DFT results

Formula & Method & Remark & S$_{vib}$(300 K) [k_B per atom] & Zero-point vibrational energy [meV/atom] \\
\hline
amorphous (SnO$_2$)$_{0.74}$(Ga$_2$O$_3$)$_{0.156}$(MgO)$_{0.104}$ & r2SCAN+rVV10 & a learned potential made the glass & 2.31 & 69.8 \\